First-principles data

formula & space group & case & method & median mean free path of heat carriers [nm] & median group velocity of heat-carrying phonons [km/s] & median lifetime of the phonons responsible for heat conduction [ps] \\
\hline
Nd2TeS2 & P-3m1 & T = 600 K & r2SCAN+rVV10 & 13 & 2.0 & 6.0 \\